Calculated properties

r2SCAN, harmonic predicts that YNbN₂ (space group No. 194) has a ratio of the frequencies just above and just below the lowest phonon gap in r2SCAN (1 for a gapless spectrum) of 1.53, an E_ZPE (r2SCAN) of 69.3 meV/atom and a r²SCAN-calculated S_vib at 298 K of 67.6 J/(mol K).
r2SCAN+rVV10, harmonic gives AgInSe2 (space group R3m) (element: Ag) a ratio of the frequencies just above and just below the lowest phonon gap in r2SCAN (1 for a gapless spectrum) of 1.11, an E_ZPE (r2SCAN) of 20.6 meV/atom, a r²SCAN-calculated S_vib at 298 K of 186.4 J/(mol K), a mean vibration frequency of silver atoms with the r²SCAN meta-GGA of 60 1/cm, a r²SCAN average force constant of silver of 40 N/m and a single-axis r.m.s. atomic displacement √⟨u²⟩ of Ag at T = 0 K (r2SCAN meta-GGA) of 0.0676 Å.
r2SCAN, harmonic gives Hf₆CoSb₂ (space group No. 189) (element: Co) a ratio of the frequencies just above and just below the lowest phonon gap in r2SCAN (1 for a gapless spectrum) of 1, an E_ZPE (r2SCAN) of 24.0 meV/atom, a r²SCAN-calculated S_vib at 298 K of 350.1 J/(mol K), a mean vibration frequency of cobalt atoms with the r²SCAN meta-GGA of 174 1/cm, a r²SCAN average force constant of cobalt of 112 N/m and a single-axis r.m.s. atomic displacement √⟨u²⟩ of Co at T = 0 K (r2SCAN meta-GGA) of 0.0433 Å.
r2SCAN, harmonic gives Cu₂GaAlS₄ (space group No. 82) a ratio of the frequencies just above and just below the lowest phonon gap in r2SCAN (1 for a gapless spectrum) of 1.16, an E_ZPE (r2SCAN) of 43.7 meV/atom and a r²SCAN-calculated S_vib at 298 K of 223.2 J/(mol K).